Zn2In2O5 (space group Cm) by HSE06 => calculated bandgap energy 2.44 eV; vs lab value: Zn2In2O5 (phase not stated): band gap 2.9 eV (3.6e+20 carriers per cm³)
HfFeCoGa (space group F4̄3m) by HSE06 => E_f -0.13 eV/atom
Sr₂GaNbO₆ (space group I4/m), n-type carriers by HSE06 + SOC => Seebeck coefficient (1e+18 cm⁻³ doping, 300 K) -673 uV/K, Seebeck coefficient (1e+19 cm⁻³ doping, 300 K) -475 uV/K, Seebeck coefficient (1e+20 cm⁻³ doping, 300 K) -286 uV/K, Seebeck coefficient (1e+21 cm⁻³ doping, 300 K) -131 uV/K
MnNi₄ (space group Cmmm) by r²SCAN, Reuss's bound at 300 K => r2SCAN-calculated K_Reuss at 300 K 183.6 GPa